formula  symmetry  theory  remark  magnetic moment [μB per formula unit]
K2MnNiF6  R3m  r2SCAN  another spin order may be lower  2.0
NiWO4  P2/c  vdW-DF2  in its own antiferromagnetic order  0.00